Computed values

Rh$_{12}$GaB$_6$ (Im$\bar{3}$, no. 204) | r²SCAN | highest zero-field quadrupole resonance frequency of the B nuclei: 0.228 MHz